Formula; Space group; Theory; Result
Sc2AsSe; P4/mmm, #123; HSE06 hybrid DFT; "unit cell volume 80.79 Å³; number of formula units Z 1; volume per atom 20.20 Å³"
Nb3N2; R-3c, #167; HISS+SOC; "unit cell volume (hexagonal axes) 363.3 Å³; number of atoms in the cell 30"
Na2CaGeCl6; R3; r2SCAN meta-GGA; "unit cell volume (hexagonal axes) 770.8 Å³; number of atoms in the cell 30"
Si2C3; C2/m, #12; HSE12; "unit cell volume 195.2 Å³; number of formula units Z 4"
Ag(O2)F; C222_1, #20; r2SCAN meta-GGA; "unit cell volume 231.0 Å³; number of atoms in the cell 16"
Au; Fm-3m; EAM (force field); "unit cell volume 67.92 Å³; number of atoms in the cell 4"
SrLa2Fe2O7; I4/mmm, #139; r²SCAN+U; "unit cell volume 314.4 Å³; number of formula units Z 2"
Ca6HfO8; Fm-3m, #225; HSE06 hybrid DFT; "unit cell volume 867.8 Å³; number of formula units Z 4; volume per atom 14.46 Å³"
MgTiO3; P4mm, #99; DFT (PBEsol); "unit cell volume 61.12 Å³; number of formula units Z 1"
AuCuSnBi; P3m1, #156; r2SCAN meta-GGA; unit cell volume (4 atoms) 88.95 Å³
TiSiO4; F-43m; optB88-vdW; unit cell volume (24 atoms) 504.4 Å³
Ca6SnSiO2; Fm-3m, #225; PET-OMat-S (machine-learned potential); "unit cell volume 878.2 Å³; number of formula units Z 4; volume per atom 21.96 Å³"